Calculated properties

| Formula | Symmetry | Case | Functional | Average volume per atom [Å3/atom] |
|---|---|---|---|---|
| ZrVB4 | P6/mmm | 2 + 2 superlattice | PET-MAD-S 1.6 (machine-learned potential) | 9.0 |
| Co2NiZr2 | Immm, No. 71 | - | PBEsol | 14.6 |
| Fe3Cu | I4/mmm | - | HSE06 | 12.5 |
| Y5CuSe4 | C2/m | - | r²SCAN | 24.0 |
| CaSn2Sr | P4/mmm, No. 123 | - | r²SCAN | 29.9 |
| Ba2Bi4PdPt3 | P-4m2, No. 115 | - | r2SCAN+rVV10 | 26.0 |
| Bi7In12Mg | R-3, No. 148 | - | r2SCAN+rVV10 | 28.8 |
| CrRbSe4Sn | Pm, No. 6 | - | r2SCAN+rVV10 | 28.9 |
| OPt2Y4 | P21/m, No. 11 | - | r²SCAN | 23.4 |
| BaHfO8Sb2 | P-3m1, No. 164 | - | r²SCAN | 17.9 |
| Ag4Si2Sr | Cmmm, No. 65 | - | r²SCAN | 19.4 |
| CoGdPb5 | P4/mmm, No. 123 | +2% (001) biaxial strain | PBEsol | 26.0 |
| GeTaV | P4/nmm, No. 129 | - | r²SCAN | 15.2 |
| LuInCu2Te4 | P2/m | - | r²SCAN | 27.6 |
| C2N2Nb2TaTi | R-3m, No. 166 | - | r²SCAN | 10.9 |
| MgTaIr2 | Fm-3m | - | rSCAN | 15.5 |